DFT results

At the HSE06 level, a complex of Be substituting for Ga and a Ga vacancy (Be$_{Ga}$–V$_{Ga}$) in wurtzite gallium nitride (remark: Be_Ga–v_Ga(-4) may not be converged; Be_Ga–v_Ga can rearrange into a lower defect) shows a transition level (-3/-4) above E$_v$ of 3.13 eV and a transition level (-3/-4) below E$_c$ of 0.07 eV.